First-principles data

CrNiRh2 [P4/mmm] / r2SCAN + spin-orbit coupling / orbital moments (spins along c, Ni): 0.061 μB / orbital moments (spins along a, Cr): 0.000 μB / orbital moments (spins along a, Ni): 0.046 μB